Simulation summary

According to PBEsol, Mn₃Nb₃C (Fd3̄m) has a formation energy per atom of -0.3 eV/atom. According to r2SCAN, Ta2Rh9Cu (P4/mmm) has a shortest Ta–Rh bond length of 2.68 angstrom, a shortest Rh–Cu bond length of 2.69 angstrom and a Rh–Rh nearest-neighbor distance of 2.69 angstrom. At the r2SCAN level, NbFr₃F₇ (Cm) shows a principal component of the electric field gradient at the niobium site of -18.1 ×10²¹ V/m², an asymmetry parameter of the electric field gradient at Nb of 0.05, a Nb quadrupolar coupling constant CQ (absolute value) of 140 MHz and a maximum niobium nuclear quadrupole resonance (NQR) frequency of 23.3 MHz. According to r²SCAN+rVV10 with HSE06 band edges, a cadmium vacancy in Sn₂CdCaSe₄ (P2/m) (under the most favorable growth conditions for the defect) has a formation energy ΔEf with the Fermi level at the center of the bandgap of -0.31 eV. At the r²SCAN+rVV10 with HSE06 band edges level, orthorhombic Bi₂TeO₆(010)/rock-salt CdO(100) shows a VBM of Bi₂TeO₆ relative to CdO of -0.25 eV and a CBM of Bi₂TeO₆ relative to CdO of 1.84 eV. At the r2SCAN level, Cu₃Ni₅ (R3̄m) shows a V/N of 11 Å^3/atom. According to r²SCAN+rVV10, a hexagonal WC(112̄0)/cubic SrTl(111) stack has an interfacial work of separation of 2.44 J m⁻², a minimum distance across the interface d_min of 2.61 angstrom and a contact potential difference of 1.21 eV. According to WC, Mg₂SeTe (R3̄m) has a calculated Eg of 0.5 eV. According to r²SCAN+rVV10, C6H8CoO4 (P2/c) has a 2p-projected electron count per O site in the occupied bands of 4.7 and a DOS-weighted average of E − E_VBM over occupied O 2p states of -4.70 eV. At the r2SCAN level, SrEuAg2As2 (P-3m1) shows a shortest Ag–As bond length of 2.61 angstrom, a shortest Eu–Ag bond length of 3.29 angstrom and a shortest Sr–As bond length of 3.36 angstrom. At the r²SCAN+rVV10 with HSE06 band edges level, β-Ba₂TiO₄(101̄)/tetragonal CuGaS₂(110) shows a VBM of Ba₂TiO₄ relative to CuGaS₂ of -2.85 eV and a CBM of Ba₂TiO₄ relative to CuGaS₂ of 0.735 eV. At the r2SCAN level, PuNa₂KO₅ (Immm) shows a separation of the two highest valence bands in the VBM spin channel of 0.00 eV. According to r2SCAN, RbLaP4O12 (P21) has an energy above hull (E_hull) of 0.0 meV/atom, a crystal binding energy relative to isolated atoms of 5.57 eV/atom and a density ρ of 3.46 g/cm3. At the PBEsol+SOC level, Co (Pm-3n) shows an electronic density of states near the Fermi level (within about 0.2 eV) of 1.221 states/eV per atom, a maximum atom-resolved spin moment of 1.700 μ_B and a magnitude of the largest atomic orbital magnetic moment of 0.079 μ_B. When Co (phase not stated) is measured, the ordered moment is 1.71 μB (for Co, net of 3d and 4s parts, neutron diffraction). According to Slack's formula on r²SCAN+U's elastic constants, NiKCs₄O₄ (P2₁/c) has a κ_lat at room temperature from Slack's equation of 0.1 W m-1 K-1. According to HSE06 with spin–orbit coupling, electron carriers in NbAg₃Se₂S₂ (Cmm2) has a peak thermoelectric power factor per relaxation time at room temperature of 14 ×10¹⁰ W/(m K² s), a peak thermoelectric power factor per relaxation time at 600 K of 24 ×10¹⁰ W/(m K² s) and a peak thermoelectric power factor per relaxation time at 900 K of 26 ×10¹⁰ W/(m K² s). At the HSE06 level, monoclinic MnSO₃·3H₂O shows a largest unsigned sphere-projected magnetic moment among manganese sites of 4.27 μ_B. According to r²SCAN+rVV10, SnSrCs₂Br₆ (P4/mmm) has a DOS-weighted average of E − E_VBM over occupied Br 4p states of -3.16 eV. At the PBEsol level, ZnIr₂Y₂ (Immm) shows an electronic density of states near the Fermi level (within about 0.2 eV) of 0.500 states/eV per atom, a GH of 44.34 GPa, a polycrystalline Young's modulus (Hill) of 119.7 GPa, a direction-averaged ωp of 3.911 eV, an orientation-averaged ρλ product of 16.27 10⁻¹⁶ Ω m² and a Hill-averaged Poisson ratio of 0.350. At the MACE-MPA-0 (machine-learned potential) level, Cu₂Pd₈Fe (C2/m) shows a GH of 54.44 GPa, a polycrystalline Young's modulus (Hill) of 146.2 GPa, a Hill-averaged Poisson ratio of 0.343, a longitudinal wave velocity of the polycrystalline aggregate of 4.621 km/s, a shear sound speed (polycrystalline) of 2.259 km/s and a Debye temperature from elastic constants of 308.8 K. According to r²SCAN+rVV10, C15H16AlN3O (P-1) has a formation energy per atom of -0.1 eV/atom. At the r²SCAN+rVV10 level, PbCaSrBr₆ (P4₂nm) shows an energy above hull (E_hull) of 45 meV/atom, a crystal binding energy relative to isolated atoms of 3.67 eV/atom, a density ρ of 4.13 g/cm3 and a formation enthalpy with spin-orbit coupling of -1.845 eV/atom. According to r2SCAN, GaPd₉La₂ (Cmmm) has an Im ε_inter at ħω = 0.5 eV of 44, an Im ε_inter at ħω = 0.75 eV of 35, an Im ε_inter at ħω = 1 eV of 37, an Im ε_inter at ħω = 1.25 eV of 36, an Im ε_inter at ħω = 1.5 eV of 31 and an Im ε_inter at ħω = 2 eV of 23. At the r²SCAN+U level, MoLiFr₂F₆ (Fm3̄m) shows an electron effective mass of 3.70 m_e. At the MACE-MPA-0 (machine-learned potential) level, Ni₂Ru₄Sc₃Hf₃ (I4/mmm) shows a formation energy per atom of -0.7 eV/atom. According to r2SCAN, the (116) facet of ZnZr₂ (I4/mmm) has an E_vac − EF of 3.5 eV. At the r2SCAN level, Zr2FeCo3 (P63/mmc) shows a shear modulus of 56.6 GPa, a Young's modulus of elasticity of 151 GPa, a Poisson's ratio σ of 0.33, a density ρ of 8.08 g/cm3, a bulk modulus of 152 GPa and a universal anisotropic index of 0.27. According to r2SCAN, Zr2Ni3Rh3 (Pmmm) has a density ρ of 9.80 g/cm3, an energy relative to competing phases of -1 meV/atom, a crystal binding energy relative to isolated atoms of 5.81 eV/atom and a Fermi-level density of states of 0.44 per eV per atom. According to r2SCAN, GaMn₄Se₈ (F4̄3m) has a selenium 4p band centre (filled states only, Fermi level at zero) of -3.28 eV. At the PBEsol level, CuClI (P1) (P1-ordered, unlike-pair fraction 62%) shows a density ρ of 4.633 g/cm3 and a mean distance to the closest neighbouring atom of 2.361 angstrom. At the PBEsol level, Ni₄GeSi₃ (P2₁/m) shows an electron-phonon coupling parameter λep of 0.21, a percentage of the electron-phonon coupling constant λ from the three lowest branches of 15 %, a superconducting Tc of 0.00 K, an anisotropic superconducting transition temperature of 0.00 K, a renormalized Sommerfeld coefficient γ0(1 + λep) of 5.9 mJ/(K² mol of formula units) and an electronic density of states N(EF) for both spin directions of 0.26 per eV per atom. At the r2SCAN level, LiTbP4O12 (C2/c) shows a single-crystal elastic constant C44 of 37.3 GPa, a single-crystal elastic constant C55 of 38.8 GPa, a single-crystal elastic constant C66 of 26.0 GPa, a single-crystal elastic constant C15 of 11.0 GPa, a single-crystal elastic constant C25 of 5.5 GPa and a single-crystal elastic constant C35 of 15.0 GPa.